Compound	Space group	Functional	Result
anatase-type zirconia	-	DFT (PBEsol)	volume of the conventional unit cell 170.0 Å³; number of formula units Z 4
CaLa	P4/mmm, no. 123	PET-OMat-S (machine-learned potential)	volume of the conventional unit cell 79.18 Å³; number of atoms in the cell 2; volume per atom 39.59 Å³